Calculated properties

[r²SCAN+rVV10] CsPdSe [C2/m]: interband part of Im ε(ω) at a photon energy of 3 eV = 2.1, interband part of Im ε(ω) at a photon energy of 5 eV = 5.2
[DFT-r2SCAN] ZnAl3 [Pm-3m]: G = 34 GPa, Young's modulus = 90 GPa
[r²SCAN+U] Sr3NiO5 [P4/mmm] (remark: the magnetic order is undecided): largest local moment = 0.90 Bohr magnetons, μ_0M_s = 0.00 T, spin polarization ratio at the Fermi energy (absolute value) = 100 %, E(lowest non-FM order) − E(FM) = 0.0 meV per magnetic atom
[DFT-r2SCAN] InZrTe [P4/nmm]: interband part of Im ε(ω) at a photon energy of 3 eV = 17, interband part of Im ε(ω) at a photon energy of 5 eV = 9.4
[PET-MAD-S 1.6 (machine-learned potential)] KGaO2 [P-3m1]: GH = 59.55 GPa, Hill Young's modulus EH = 153.2 GPa, elastic constant C11 = 238.2 GPa, elastic constant C12 = 89.71 GPa, elastic constant C13 = 32.22 GPa, elastic constant C33 = 291.7 GPa
[r²SCAN+U and HSE06] ZnMnIn2O6 [R3]: εs = 16
[HSE03] CaSnGeP2 [R3m]: median optical transition energy = 2.864 eV
[DFT-HSE06] BiNb3Te3 [P6_3/m]: calculated fundamental gap including spin–orbit effects = 0.00 eV
[r²SCAN shifted to the HSE06 gap] NaCa3IrO6 [R-3c]: refractive index extrapolated to infinite wavelength = 2.55, high-frequency dielectric constant ε∞ = 6.52, index of refraction n for 589 nm light = 1.61, birefringence in the long-wavelength limit = 0.393, birefringence at a wavelength of 589 nm = 1.604, E_onset (direct absorption, α = 1/μm) = 1.42 eV
[DFT-r2SCAN] (100)-oriented Zr4N3 surface [C2/m], terminated by half a plane of N over 2 Zr: isotropic surface stress f (tensile positive) = 0.3 N/m
[r²SCAN+rVV10 shifted to the HSE06 gap] Ba5Hf4S13 [I4/mmm]: calculated absorption onset relative to the band gap = 0.63 eV, E_onset (direct absorption, α = 10/μm) = 2.54 eV, α_direct at λ = 589 nm = 1.6 per μm, ideal solar cell efficiency for a 0.5 μm thick absorber with direct absorption only = 15.3 %
[DFT-r2SCAN] Ti4Ta2Nb2Mo [P-1]: G = 48.8 GPa, Young's modulus = 133 GPa, ν = 0.36, volumetric mass density = 8.91 g cm⁻³, bulk modulus B = 156 GPa, universal elastic anisotropy index = 0.19
[DFT-r2SCAN] CaCdC2N4 [R-3m], 1 + 1 superlattice: phonon thermal conductivity along the c-axis at room temperature = 5.359 W/(m K)
[DFT-PBE] rock-salt LaS [Fm-3m]: elastic constant C33 = 192 GPa, elastic constant C44 = 22.9 GPa, elastic constant C66 = 22.9 GPa
[r²SCAN+rVV10 shifted to the HSE06 gap] CdSn2S3 [Imm2]: calculated absorption onset relative to the band gap = 0.55 eV, E_onset (direct absorption, α = 10/μm) = 2.23 eV, α_direct at λ = 589 nm = 7.7 per μm, ideal solar cell efficiency for a 0.5 μm thick absorber with direct absorption only = 16.5 %
[r²SCAN+rVV10] As2Te3 [P21/m]: calculated band gap of the monolayer = 0.87 eV, calculated minimum direct band gap of the monolayer = 0.89 eV, calculated energy gap of an isolated layer including spin–orbit effects = 0.80 eV